Computed values

Formula; Symmetry; Functional; Remark; Magnetic moment [μB per formula unit]
SmPd2As2; I4/mmm; DFT-r2SCAN; 4f moments left out; 0.00
V-Pd-Zn compound V3PdZn8; P4/mmm; DFT-PBE; "not the ground state; doubtful"; 0.39
ThGa2; I41/amd; DFT-r2SCAN; -; 0.00
VOF; Pnma; MS1; -; 2.00
MgFeO2 (magnesium iron oxide); P4/mmm; DFT (LDA); another spin order may be lower; 2.58
Ag3BiSe4 (silver bismuth selenide); C2/m; r²SCANh; -; 0.00
BaSrBi2NiTe2O12; R3; DFT-r2SCAN; another spin order may be lower; 2.00
RuOs3O8 (ruthenium osmium oxide); Immm; DFT-r2SCAN; -; 0.15
Ba2GdInSe5 (barium gadolinium indium selenide); Cmc21; rVV10; in its own antiferromagnetic order; 0.00
PbGeWO5; C2/m; DFT-r2SCAN; -; 0.00
CuFeI4; I222; r²SCAN+rVV10; -; 0.00
Tl2HgF4 (thallium mercury fluoride); I4/mmm; DFT-HSE06; -; 0.00
Mn-Ni-Zn compound MnNi3Zn2; P-3m1; DFT-HSE06; another spin order may be lower; 5.61
Ca2RuAg3O6 (calcium ruthenium silver oxide); C2/m; DFT-PBEsol; other calculations of this phase find no net moment; 2.86
V2IBr5; Cm; r²SCAN+U; the magnetic order is undecided; 4.0
Mn4NF5; P-1; r²SCAN+U; -; 0.00
Mg-Zr-Co compound Mg2ZrCo9; R-3m; DFT-r2SCAN; -; 13.82
K2NaCuF6; Fm-3m; DFT-PBEsol; other calculations of this phase find no net moment; 2.0
Li6MgTe4 (lithium magnesium telluride); R-3m; r²SCAN+rVV10; -; 0.00
YH2Br; R-3m; r²SCAN+rVV10; -; 0.00
Mg2V2IBr7; Cm; DFT-r2SCAN; not the ground state; 6.0
ZnMoO4 (zinc molybdenum oxide); P2/c; r²SCANh; -; 0.00
MgPtVO4 (magnesium platinum vanadium oxide); Imma; DFT-r2SCAN; another spin order may be lower; 2.02
Sr16LaSc7W8O48; P-1; r²SCAN+U; the magnetic order is undecided; 8.0